Q: What does SevenNet-l3i5+D3(BJ) (machine-learned potential) give for Na₂K₂GeO₄ (C2/m)?
A: The unit cell volume (18 atoms) is 261.9 Å³ and the volume per atom is 14.55 Å³.

Q: What does r2SCAN+rVV10 give for GaIn₅Cl₈ (F-43m)?
A: The unit cell volume is 1903 Å³, the number of formula units Z is 4 and the volume per atom is 33.99 Å³.